Simulation summary

Crystal  Space group  Method  Remark  Mixing enthalpy with respect to I-4 BeAl$_2$Te$_4$ and I-4 BeAl$_2$Se$_4$ [meV/atom]
BeAl$_2$TeSe$_3$  P1  HSE  doubtful: it includes the strain energy of another functional's geometry  16.51